Calculations on PdRhLa2P2O2 in P-4m2 with r2SCAN yield an electrons per atom (filled shells, La 5d) of 1.4, a band centre from the Fermi level (filled shells, La 5d) of -4.29 eV, an electrons per atom (filled shells, La 4f) of 0.2, a band centre from the Fermi level (filled shells, La 4f) of -3.48 eV, an electrons per atom (filled shells, Rh 4d) of 8.3 and a band centre from the Fermi level (filled shells, Rh 4d) of -3.31 eV.
Calculations on intermetallic La2Cu3Zn2 in Cmcm with r2SCAN yield an electrons per atom (filled shells, Zn 3d) of 9.9 and a band centre from the Fermi level (filled shells, Zn 3d) of -7.37 eV.
With r2SCAN, we obtain for intermetallic Y2ZrAu6 in C2/m an electrons per atom (filled shells, Y 4d) of 2.2, a band centre from the Fermi level (filled shells, Y 4d) of -2.96 eV, an electrons per atom (filled shells, Zr 4d) of 3.0, a band centre from the Fermi level (filled shells, Zr 4d) of -2.83 eV, an electrons per atom (filled shells, Au 5d) of 9.6 and a band centre from the Fermi level (filled shells, Au 5d) of -4.91 eV.
With r2SCAN+rVV10, we obtain for C8H7Co2O6P in Cc an electrons per atom (filled shells, P 3p) of 1.2, a band centre from the valence band top (filled shells, P 3p) of -6.79 eV, an electrons per atom (filled shells, O 2p) of 5.0 and a band centre from the valence band top (filled shells, O 2p) of -5.00 eV.
Calculations on Pd6Pt2Bi in C2/m with r2SCAN yield an electrons per atom (filled shells, Bi 6p) of 2.9 and a band centre from the Fermi level (filled shells, Bi 6p) of -4.81 eV.
Calculations on (NH3)2·H2O in P21/c with r2SCAN+rVV10 yield an electrons per atom (filled shells, N 2p) of 4.3, a band centre from the valence band top (filled shells, N 2p) of -3.69 eV, an electrons per atom (filled shells, H 1s) of 0.4, a band centre from the valence band top (filled shells, H 1s) of -5.56 eV, an electrons per atom (filled shells, O 2p) of 5.1 and a band centre from the valence band top (filled shells, O 2p) of -2.79 eV.
With r2SCAN, we obtain for the sodium uranium hafnium nitride Na3U2HfN6 in C2/m an electrons per atom (filled shells, N 2p) of 3.9 and a band centre from the Fermi level (filled shells, N 2p) of -3.21 eV.
Calculations on CsCl-type europium monotelluride with r2SCAN+rVV10 yield an electrons per atom (filled shells, Eu 5d) of 1.4, an electrons per atom (filled shells, Eu 4f) of 6.9, a band centre from the Fermi level (filled shells, Eu 4f) of -0.38 eV, an electrons per atom (filled shells, Te 5s) of 1.6, a band centre from the Fermi level (filled shells, Te 5s) of -11.38 eV and an electrons per atom (filled shells, Te 5p) of 4.5.